First-principles data

Compound & Space group & Functional & Result \\
\hline
SrGe2P2 & P42mc & r2SCAN meta-GGA & E above hull 21 meV atom⁻¹; cohesive energy (E_coh) 3.84 eV atom⁻¹; ρ 4.15 g/cm³ \\
Na3AgU2Te6 & C2/m & r2SCAN+rVV10 & E above hull 38 meV atom⁻¹; cohesive energy (E_coh) 3.75 eV atom⁻¹; ρ 6.35 g/cm³; ΔH_f (incl. SOC) -0.951 eV atom⁻¹ \\